* RbYBe$_2$Cl$_8$ in R$\bar{3}$: r2SCAN+rVV10 d$_{NN}$(Be–Cl) 1.93 Å, d$_{NN}$(Y–Cl) 2.65 Å, d$_{NN}$(Rb–Cl) 3.55 Å
* Sr$_2$ZnInO$_5$ in Cmc2$_1$: r2SCAN average electron effective mass 3.70 m0
* Y$_3$ZnS$_2$ in Immm: r2SCAN mean Bader atomic volume of yttrium 16.1 Å^3, mean Bader atomic volume of zinc 31.1 Å^3, mean Bader atomic volume of sulfur 27.4 Å^3
* Sc$_2$SO$_6$ in P2$_1$2$_1$2$_1$: r2SCAN computed band gap 3.96 eV
* CrPt$_5$, thin (010)-oriented layer, ≈12 Å thick, Pt → Ir substitution at the outermost Pt sites: PBEsol E$_{vac}$ − E$_F$ 5.50 eV
* MgNiP in P4/nmm: r2SCAN B$_0$ 117 GPa
* TiVMn2S8 in P-1, P-1 order with 67% unlike pairs: PBEsol+DMFT largest persistent d-electron local moment in the paramagnet 2.936 Bohr magnetons, maximum instantaneous local moment of a d shell 3.206 Bohr magnetons
* Mn$_2$FeAl$_3$ in P4/mmm, (001)-plane biaxial strain: -1%: PBEsol strain perpendicular to the (001) plane 1.279 %
* LiMo2O5(AsO4) in Pmmn, holes: r2SCAN + SOC thermopower S with 1e+18 carriers/cm³ at 900 K 813 μV K⁻¹, thermopower S with 1e+19 carriers/cm³ at 900 K 614 μV K⁻¹, thermopower S with 1e+20 carriers/cm³ at 900 K 416 μV K⁻¹, thermopower S with 1e+21 carriers/cm³ at 900 K 220 μV K⁻¹
* Sr$_2$AgO$_2$F$_2$ in I4/mmm: r2SCAN EFG V$_{zz}$ (Ag) 13.2 ×10²¹ V/m², (V$_{xx}$ − V$_{yy}$)/V$_{zz}$ at the Ag site 0.00, EFG V$_{zz}$ (Sr) 0.07 ×10²¹ V/m², (V$_{xx}$ − V$_{yy}$)/V$_{zz}$ at the Sr site 0.00, unsigned quadrupole coupling constant (QCC) of Sr 0.480 MHz, position of the highest-frequency peak in the strontium NQR spectrum 0.080 MHz
* La2PdIn3 in Pmm2: r2SCAN absorption cross section per particle volume (C$_{abs}$/V) for a small sphere immersed in water, 400 to 700 nm 18 μm²/μm³, absorption cross section per particle volume (C$_{abs}$/V) for a small sphere immersed in water, 700 to 1350 nm 5.8 μm²/μm³
* AuCu4In3 in P3m1: PBEsol V/N 16.8 Å^3/atom
* ThGe (100) [Fm$\bar{3}$m]/PbTiO$_3$ (210) [P4mm] stack: r2SCAN+rVV10 shortest distance across the interface 2.38 Å, interface dipole barrier 0.38 eV
* SrTcTeO$_6$ in P312: r2SCAN hole effective mass m$_h$* in the (001) plane 4.6 m0
* RhPtZn$_4$Ge$_2$ in P$\bar{6}$m2: r2SCAN avg. Im ε$_{inter}$ for λ from 800 to 2500 nm 20
* Ca3Mo2Si3O12 in Ia-3d: r2SCAN+U average on-site IFC (Ca) 127 N/m, average on-site IFC (Mo) 400 N/m, average on-site IFC (Si) 689 N/m, average on-site IFC (O) 281 N/m